Computed values

crystal; space group; method; remark; total magnetic moment per formula unit [μB]
monoclinic FePO4; -; r2SCAN+U; -; 0.00
Ga2CoCa; R-3m; DFT-r2SCAN; -; 0.00
MnGa2GeTe5; P3m1; DFT-PBEsol; another spin order may be lower; 3.68
RbZn4(BO3)3; P2/c; DFT-r2SCAN; -; 0.00
FeNiOF3; Pmmm; r2SCAN+U; -; 0.00
spinel Fe2MnO4; Fd-3m; r2SCAN+U+rVV10; -; 5.00
ZnTe; P6_222; r2SCAN+rVV10; -; 0.00
MgCu2GeO4; Pc; DFT-r2SCAN; -; 0.00